Computed values

* ZnCd₃Te₄ (Pmm2): PBEsol+U unit cell volume 258.8 Å³, number of atoms in the cell 8
* chalcopyrite InCuTe₂: DFT-HSE06 conventional cell volume (Z = 4) 489.3 Å³
* NiSc₄Ge₈ (Pmm2): DFT-r2SCAN unit cell volume 231.0 Å³, number of atoms in the cell 13, volume per atom 17.77 Å³
* PtTe (P63/mmc): DFT-PBEsol cell volume V (Z = 2) 85.54 Å³
* AlBa₃O₃NHF (P2₁2₁2₁): r2SCAN+rVV10 volume of the conventional unit cell 630.8 Å³, number of formula units Z 4
* HfZr3Si8 (Amm2): DFT-PBE unit cell volume 400.6 Å³, number of formula units Z 2, volume per atom 16.69 Å³
* Ga7AlAs7Bi (R3m): DFT-r2SCAN unit-cell volume (hexagonal axes) 1145 Å³, number of atoms in the cell 48
* LiCoPO4 (I-42d): r2SCAN+U unit cell volume 1024 Å³, number of atoms in the cell 112
* Cu₂BaLi₂P₂ (R3̄m): DFT-r2SCAN unit cell volume (hexagonal axes) 365.2 Å³, number of formula units Z 3
* Al₃P₂N (P4̄m2): PET-MAD-S 1.6 (machine-learned potential) cell volume V 197.2 Å³, number of atoms in the cell 12
* Co₃Cr₅ (Cmmm): MACE-MPA-0 (machine-learned potential) unit-cell volume 177.5 Å³, number of formula units Z 2
* AgInSn (Amm2): DFT-PBEsol volume of the unit cell (6 atoms) 134.6 Å³
* PbSnSTe (Pmm2): DFT (LDA) volume of the conventional unit cell 116.6 Å³, number of formula units Z 1
* HfZrCo2Ni2Zn2 (P-4m2): DFT-PBEsol unit cell volume 106.4 Å³, number of formula units Z 1, volume per atom 13.30 Å³
* Zn₅CdSe₃Te₃ (P3m1): DFT-r2SCAN cell volume V (Z = 1) 319.3 Å³
* ZnLiRbS₂ (I4̄m2): r2SCAN+rVV10 volume of the unit cell 211.2 Å³, number of atoms in the cell 10